* Ca₃Ag₄Ge₄ (Immm): DFT (r2SCAN) interband ε2 averaged over 800–2500 nm 24
* Sc₂CrGa₃ (P6₃/mmc): DFT (r2SCAN) interband ε2 averaged over 800–2500 nm 35
* W₂Ga₂Al₇ (C2/m): DFT (r2SCAN) interband ε2 averaged over 800–2500 nm 21
* Zr₄ZnC₂ (Cmcm): DFT (r2SCAN) interband ε2 averaged over 800–2500 nm 28